Crystal  Space group  System  Method  Result
BaSi4O9  P-6c2  -  r2SCAN  average linear CTE at 100 K 1.0 ppm/K; average linear CTE at 200 K 2.1 ppm/K; average linear CTE at 300 K 3.0 ppm/K; average linear CTE at 400 K 3.7 ppm/K; average linear CTE at 500 K 4.1 ppm/K; average linear CTE at 700 K 4.6 ppm/K
2H-AsIn  -  In on the As site, defect formation energy minimized over growth conditions  r2SCAN+rVV10 with HSE06 band edges  energy of formation for net charge -2 with the electron chemical potential at the VBM 3.26 eV